DFT results

TaMo3CN (space group Imm2) | r²SCAN | electronic density of states near the Fermi level (within about 0.2 eV) 0.373 states/eV per atom | Drude plasma energy ħω_p averaged over directions 3.624 eV | ⟨ρλ⟩ (orientational average) 17.32 10⁻¹⁶ Ω m²
Cs₂HgBr₃Cl (space group Cm) | HSE06 | electron effective mass 0.37 m_e
grossite CaAl₄O₇(100) with a tetragonal MgF₂(101) overlayer | r2SCAN+rVV10 | work per unit area to separate the interface into two free surfaces 0.940 J/m² | shortest interfacial contact distance 1.85 Å | interface dipole Δ 1.44 eV
potassium aluminum bromide KAl₂Br₈ (space group P1̄) | r2SCAN+rVV10 shifted to the HSE06 gap | computed onset–gap separation (E_onset − E_gap) 0.03 eV | direct absorption onset at α = 10 μm⁻¹ 3.58 eV | direct-transition absorption coefficient α(589 nm) 6.9 per μm | ideal PCE at 0.5 μm absorber thickness (direct transitions only) 28.9 %
Co-B-Fe-P metallic glass (25 at.% B, 5 at.% Fe and 5 at.% P, balance Co) | r²SCAN (remark: a learned potential made the glass) | harmonic heat capacity at 500 K 0.514 J/g·K | harmonic heat capacity at 600 K 0.524 J/g·K
W-Rh compound WRh₃ (space group P6₃/mmc), temp. 300 K | r²SCAN | phonon frequency below which 50% of the heat is carried 119 cm-1 | phonon frequency below which 90% of the heat is carried 195 cm-1
copper titanium sulfide Cu₄Ti₃S₆ (space group P2₁/m), (001)-oriented surface | r²SCAN (remark: perhaps lowered by a distortion) | surface formation energy 0.60 J/m²
C16H15N3O (space group P21) | r2SCAN+rVV10 | N 2p electron count per atom (filled states) 3.2 | nitrogen 2p band centre (filled states only, valence band top at zero) -4.25 eV
lutetium silver chloride LuAg₃Cl₆ (space group R3̄) | r2SCAN+rVV10 shifted to the HSE06 gap | long-wavelength refractive index 1.90 | ion-clamped dielectric constant 3.63 | n(589 nm) 1.94 | long-wavelength Δn 0.017 | double refraction for 589 nm light 0.019 | Abbe coefficient 34
Zr3TaN4 (space group R-3m) | r²SCAN | imaginary part of the interband dielectric function at 3 eV 1.4 | imaginary part of the interband dielectric function at 5 eV 3.5
gallium bismuth arsenide Ga₂BiAs (space group R3m) | r2SCAN+rVV10 | volume-normalised absorption cross-section of a small spherical particle in water over 400–700 nm 8.6 μm²/μm³ | volume-normalised absorption cross-section of a small spherical particle in water over 700–1350 nm 2.5 μm²/μm³
rubidium copper vanadium sulfide RbCu₂VS₄ (space group Ama2), vanadium on the copper site, Wyckoff site 4b, x = 0.25, y = 0.4, z = 0.25 | r2SCAN with HSE06 band edges (remark: further charges may be stable) | ZPL (h⁺ capture at q = -1) 1.79 eV | relaxation energy for hole capture in charge state -1 0.18 eV | luminescence band maximum for radiative capture of a hole by the defect with charge -1 1.61 eV | PL FWHM (300 K, hole capture, initial charge -1) 0.23 eV